| formula | symmetry | method | result |
|---|---|---|---|
| Cs$_2$PdBr$_3$Cl | Amm2, #38 | AM05 | volume of the unit cell (Z = 2) 572.7 Å³ |
| Ag$_2$GeSe$_2$S | Cmc2$_1$, #36 | r2SCAN+rVV10 | volume of the unit cell 573.4 Å³; number of formula units Z 4 |
| CO$_2$ | C2, #5 | DFT-PBEsol | unit cell volume 221.2 Å³; number of atoms in the cell 24; volume per atom 9.218 Å³ |
| Sc3N2H2 | R-3m | DFT-r2SCAN | unit cell volume (hexagonal axes) 215.0 Å³; number of atoms in the cell 21 |
| Mg$_2$WMoO$_6$ | P1, #1 | r2SCAN+U | unit cell volume 110.3 Å³; number of formula units Z 1 |
| GeSb$_2$S$_2$Te$_2$ | R3m, #160 | rev-vdW-DF2 | unit-cell volume (hexagonal axes, 21 atoms) 569.0 Å³ |
| CsRbH$_2$ | P4/mmm, #123 | PBE+D3 | cell volume (4 atoms) 119.1 Å³; volume per atom 29.77 Å³ |
| PbVO$_3$ | P4mm, #99 | DFT-PBEsol | cell volume (5 atoms) 66.41 Å³ |
| Sc$_2$NiP | Amm2, #38 | AM05 | cell volume V (Z = 2) 130.2 Å³ |
| GdIn$_7$TeSe$_{19}$ | P2$_1$, #4 | r2SCAN+rVV10 | unit cell volume (Z = 2) 1628 Å³ |
| HoRh2P2 | P4/nmm | DFT-r2SCAN | conventional cell volume (Z = 2) 157.5 Å³; volume per atom 15.75 Å³ |
| Sb$_7$GaP$_4$As$_4$ | Pmm2, #25 | PET-OMAD-S (machine-learned potential) | volume of the unit cell 369.5 Å³; number of formula units Z 1; volume per atom 23.09 Å³ |
| Na$_2$InH$_5$ | P4/mmm, #123 | PET-OMAD-S (machine-learned potential) | unit cell volume (8 atoms) 115.4 Å³ |
| Pd3Cd | P63/mmc | DFT-r2SCAN | unit-cell volume 127.4 Å³; number of atoms in the cell 8 |
| NaGdSSe | R3m, #160 | DFT-PBEsol | unit-cell volume (hexagonal axes) 287.4 Å³; number of atoms in the cell 12; volume per atom 23.95 Å³ |
| Ba$_9$SrTi$_{10}$O$_{30}$ | P4, #75 | DFT-PBEsol | unit cell volume (50 atoms) 628.5 Å³; volume per atom 12.57 Å³ |
| Nb3Ir | Pm-3n | DFT (LDA) | unit-cell volume 133.1 Å³; number of formula units Z 2; volume per atom 16.64 Å³ |
| Mg$_2$PbZnTe$_4$ | Pm, #6 | DFT-PBEsol | unit-cell volume (Z = 1) 262.6 Å³; volume per atom 32.82 Å³ |
| Lu2PdAg | P4/mmm | DFT-r2SCAN | cell volume V 84.47 Å³; number of atoms in the cell 4; volume per atom 21.12 Å³ |
| BaBi$_2$ | C2/m, #12 | r2SCAN+rVV10 | unit-cell volume 469.2 Å³; number of formula units Z 4 |
| Ni$_3$As | I-4, #82 | DFT-r2SCAN | unit-cell volume 374.4 Å³; number of formula units Z 8; volume per atom 11.70 Å³ |
| NiCu$_2$Al | P3m1, #156 | EAM (force field) | cell volume 50.42 Å³; number of atoms in the cell 4 |
| AuCa2N | R3m, rhombohedral | DFT-r2SCAN | unit cell volume (hexagonal axes, Z = 3) 242.7 Å³; volume per atom 20.23 Å³ |
| Mg$_4$ZnO$_5$ | Immm, #71 | DFT-PBEsol | unit cell volume 188.5 Å³; number of atoms in the cell 20 |
| CsKO | P2$_1$3, #198 | r2SCAN+rVV10 | unit cell volume 312.8 Å³; number of formula units Z 4 |
| LiGe$_2$As$_3$ | Imm2, #44 | PET-OMat-S (machine-learned potential) | conventional cell volume 286.6 Å³; number of atoms in the cell 12 |
| PbCoLa3O8 | Cmcm, orthorhombic | PBE+U | volume of the unit cell (Z = 4) 823.2 Å³; volume per atom 15.83 Å³ |
| NbRu5Al4 | P4/mmm | BLYP | unit cell volume 148.3 Å³; number of atoms in the cell 10 |
| Si$_2$GeSn | R3m, #160 | PET-MAD-S 1.6 (machine-learned potential) | unit-cell volume (hexagonal axes, 12 atoms) 292.6 Å³ |
| In$_3$P$_2$As | Cm, #8 | DFT-HSE06 | unit cell volume 638.2 Å³; number of formula units Z 4 |
| rutile-type VF$_2$ | - | PET-OMat-S (machine-learned potential) | conventional cell volume 79.39 Å³; number of atoms in the cell 6; volume per atom 13.23 Å³ |
| PbAlI$_5$ | I-4, #82 | r2SCAN+rVV10 | unit cell volume (14 atoms) 579.5 Å³; volume per atom 41.39 Å³ |